Calculations on Cd4ZnO5 in I4 with r2SCAN yield a C11 of 228 GPa, a C12 of 122 GPa, a C13 of 114 GPa, a C33 of 174 GPa, a C44 of 55.8 GPa and a C66 of 59.2 GPa. Calculations on C12H12Cl4N2Pd in P-1 with PBEsol+DMFT yield a highest long-lived on-site d-electron moment in the paramagnetic (PM) phase of 0.022 μ_B and a largest instantaneous d-shell magnetic moment of 0.826 μ_B.